First-principles data

Zr$_2$Mo$_2$C$_3$ in C2/m, no. 12; r2SCAN, at 300 K with vibrations; r2SCAN volume at 300 K including vibrational effects: 13.25 Å^3/atom
X2-Sc2SiO5 in C2/c; r2SCAN, at 300 K with vibrations; r2SCAN volume at 300 K including vibrational effects: 11.83 Å^3/atom